Computed values

monoclinic rubidium lithium molybdenum oxide (RbLiMoO4) (Cc), vacant oxygen site, Wyckoff 4a (0.12, 0.06, 0.78), at the chemical potential limit that most favors the defect / r2SCAN with HSE06 band edges / E_form at the VBM (q = +2): -4.27 eV / E_form at the VBM (q = +1): -0.99 eV / E_form at the VBM (q = 0): 2.04 eV / E_form at the VBM (q = -1): 7.94 eV
argyrodite Ag7PS6, vacant silver site, 12b lattice site, (x, y, z) = (0.02, 0.35, 0.32), growth limit where this defect forms most easily / r2SCAN with HSE06 band edges / E_form at the VBM (q = 0): 1.04 eV / E_form at the VBM (q = -1): 1.16 eV
MgHg2Se3 (Imm2), Li on Mg's site, in the growth that favours it most / r2SCAN+rVV10 with HSE06 band edges / E_form at the VBM (q = 0): 0.84 eV / E_form at the VBM (q = -1): 0.87 eV
tetragonal barium strontium fluoride (BaSr2F6) (I4/mmm), vacant fluorine site, Wyckoff 4d, x = 0, y = 0.5, z = 0.25, most favourable chemical potentials for this defect / r2SCAN with HSE06 band edges (remark: further charges may be stable) / E_form at the VBM (q = +1): -6.38 eV / E_form at the VBM (q = 0): 0.66 eV / E_form at the VBM (q = -1): 9.04 eV
Cu3Ga3SiSe8 (P-4), Cr on Cu's site, site 1a at 0 0 0, in the growth that favours it most / r2SCAN with HSE06 band edges / E_form at the VBM (q = +2): 0.69 eV / E_form at the VBM (q = +1): 0.34 eV / E_form at the VBM (q = 0): 1.27 eV
cubic ruthenium hafnium silicide (Ru2HfSi) (Fm-3m), hydrogen interstitial, in the growth environment that most promotes this defect / r2SCAN with HSE06 band edges / E_form at the VBM (q = +1): 1.81 eV / E_form at the VBM (q = 0): 2.63 eV
orthorhombic ordered ZnTe0.8S0.2 (Imm2), nitrogen dopant on a sulfur site, in the growth environment that most promotes this defect / r2SCAN+rVV10 with HSE06 band edges / E_form at the VBM (q = 0): 2.03 eV / E_form at the VBM (q = -1): 2.08 eV
orthorhombic W2O3(PO4)2 (Pnma), vacant oxygen site, growth environment most conducive to this defect, lattice site 4c (0.33, 0.25, 0.52) / r2SCAN with HSE06 band edges (remark: further charges may be stable) / E_form at the VBM (q = +2): -5.19 eV / E_form at the VBM (q = +1): -2.08 eV
beta-Ga2O3 (C2/m), germanium dopant on a gallium site, 4i site at (0.09, 0, 0.29), under the growth conditions most favorable for the defect / r2SCAN with HSE06 band edges (remark: further charges may be stable) / E_form at the VBM (q = +1): -3.04 eV / E_form at the VBM (q = 0): 1.11 eV
BaMg(CO3)2 (R-3), F on O's site, in the growth that favours it most / r2SCAN with HSE06 band edges / E_form at the VBM (q = +1): -0.89 eV / E_form at the VBM (q = 0): 2.32 eV / E_form at the VBM (q = -1): 5.74 eV
monoclinic silver zinc indium selenide (AgZnInSe3) (Cm), indium-on-zinc antisite, in the growth environment that most promotes this defect / r2SCAN+rVV10 with HSE06 band edges / E_form at the VBM (q = +1): -0.37 eV / E_form at the VBM (q = 0): 0.56 eV
orthorhombic LiVO2(TeO3) (P212121), vacant vanadium site, in the growth environment that most promotes this defect / r2SCAN with HSE06 band edges / E_form at the VBM (q = 0): 5.30 eV / E_form at the VBM (q = -1): 6.79 eV / E_form at the VBM (q = -2): 9.15 eV / E_form at the VBM (q = -3): 10.87 eV / E_form at the VBM (q = -5): 16.96 eV